Simulation summary

Within MACE-MPA-0 (machine-learned potential), AlB6N4P3 [R3m] (+3% biaxial strain in the (0001) plane) is found to have a volume of 9.3 Å³/atom.

RbK3(TeO3)2 [P-3] was studied in DFT-r2SCAN, where its volume equals 21.1 Å³/atom.

NaAgTc2O8 [P-3m1] was studied in DFT-r2SCAN, where its volume equals 16.7 Å³/atom.

Within r2SCANh, HgZn3SeTe3 [R3m] (at 1 GPa) is found to have a volume of 28.0 Å³/atom.